We ran r²SCAN on monoclinic La8CoNi2Rh (P2/m, #10) and found that its La 5d PDOS at EF (states/eV/La atom) is 0.83, its La 4f PDOS at EF (states/eV/La atom) is 0.078, its Co 3d PDOS at EF (states/eV/Co atom) is 0.29, its Ni 3d PDOS at EF (states/eV/Ni atom) is 0.19 and its Rh 4d PDOS at EF (states/eV/Rh atom) is 0.14.

When tetragonal NbPd12Zn3 (P4/mmm, #123) is calculated with r²SCAN, the Nb 4d PDOS at EF (states/eV/Nb atom) is 0.96, the Pd 4d PDOS at EF (states/eV/Pd atom) is 0.84 and the Zn 3d PDOS at EF (states/eV/Zn atom) is 0.019.

When hexagonal Dy6FeTe2 (P-62m, #189) is calculated with r2SCAN+rVV10, the Dy 5d PDOS at EF (states/eV/Dy atom) is 0.83, the Fe 3d PDOS at EF (states/eV/Fe atom) is 0.72, the Te 5s PDOS at EF (states/eV/Te atom) is 0.006 and the Te 5p PDOS at EF (states/eV/Te atom) is 0.064.

We ran r²SCAN on tetragonal LaIr4Sn6 (I-42m, #121) and found that its La 5d PDOS at EF (states/eV/La atom) is 0.33, its La 4f PDOS at EF (states/eV/La atom) is 0.064, its Ir 5d PDOS at EF (states/eV/Ir atom) is 0.33, its Sn 5s PDOS at EF (states/eV/Sn atom) is 0.031 and its Sn 5p PDOS at EF (states/eV/Sn atom) is 0.22.

When tetragonal Sr2AgAu3Sb4 (P-4m2, #115) is calculated with r2SCAN+rVV10, the Sr 4d PDOS at EF (states/eV/Sr atom) is 0.17, the Ag 4d PDOS at EF (states/eV/Ag atom) is 0.074, the Au 5d PDOS at EF (states/eV/Au atom) is 0.11, the Sb 5s PDOS at EF (states/eV/Sb atom) is 0.039 and the Sb 5p PDOS at EF (states/eV/Sb atom) is 0.44.

We ran r²SCAN on tetragonal Y3AgGa2 (P4/mmm, #123) and found that its Y 4d PDOS at EF (states/eV/Y atom) is 0.89, its Ag 4d PDOS at EF (states/eV/Ag atom) is 0.10, its Ga 4s PDOS at EF (states/eV/Ga atom) is 0.039 and its Ga 4p PDOS at EF (states/eV/Ga atom) is 0.34.

When tetragonal NbMn3Pd12 (P4/mmm, #123) is calculated with r²SCAN, the Nb 4d PDOS at EF (states/eV/Nb atom) is 0.61, the Mn 3d PDOS at EF (states/eV/Mn atom) is 0.19 and the Pd 4d PDOS at EF (states/eV/Pd atom) is 0.49.

When orthorhombic Sc6Ni2Pd (Immm, #71) is calculated with r²SCAN, the Sc 3d PDOS at EF (states/eV/Sc atom) is 0.92, the Ni 3d PDOS at EF (states/eV/Ni atom) is 0.30 and the Pd 4d PDOS at EF (states/eV/Pd atom) is 0.11.

When HfMnNi6 (P4/mmm) is calculated with r²SCAN, the Hf 5d PDOS at EF (states/eV/Hf atom) is 0.19, the Mn 3d PDOS at EF (states/eV/Mn atom) is 0.20 and the Ni 3d PDOS at EF (states/eV/Ni atom) is 0.57.

We ran r²SCAN on orthorhombic Sr2Ag2Al (Fdd2, #43) and found that its Sr 4d PDOS at EF (states/eV/Sr atom) is 0.88, its Ag 4d PDOS at EF (states/eV/Ag atom) is 0.062 and its Al 3p PDOS at EF (states/eV/Al atom) is 1.00.

We ran r2SCAN+rVV10 on monoclinic Ba2AuBi2 (C2/m, #12) and found that its Ba 5d PDOS at EF (states/eV/Ba atom) is 0.043, its Au 5d PDOS at EF (states/eV/Au atom) is 0.020, its Bi 6s PDOS at EF (states/eV/Bi atom) is 0.010 and its Bi 6p PDOS at EF (states/eV/Bi atom) is 0.092.

When tetragonal La2MgRh4P3 (P-4m2, #115) is calculated with r²SCAN, the La 5d PDOS at EF (states/eV/La atom) is 0.45, the La 4f PDOS at EF (states/eV/La atom) is 0.079, the Rh 4d PDOS at EF (states/eV/Rh atom) is 0.50 and the P 3p PDOS at EF (states/eV/P atom) is 0.26.

When Cu5Zn6 (Immm) is calculated with r²SCAN, the Cu 3d PDOS at EF (states/eV/Cu atom) is 0.082 and the Zn 3d PDOS at EF (states/eV/Zn atom) is 0.007.

When rhombohedral Re6P13 (R-3, #148) is calculated with r²SCAN, the Re 5d PDOS at EF (states/eV/Re atom) is 0.84 and the P 3p PDOS at EF (states/eV/P atom) is 0.13.

We ran r²SCAN on orthorhombic MgAg7Zn5 (Imm2, #44) and found that its Ag 4d PDOS at EF (states/eV/Ag atom) is 0.037 and its Zn 3d PDOS at EF (states/eV/Zn atom) is 0.006.

We ran r²SCAN on BaNi2P3 (Cmcm) and found that its Ba 5d PDOS at EF (states/eV/Ba atom) is 0.16, its Ni 3d PDOS at EF (states/eV/Ni atom) is 0.36 and its P 3p PDOS at EF (states/eV/P atom) is 0.25.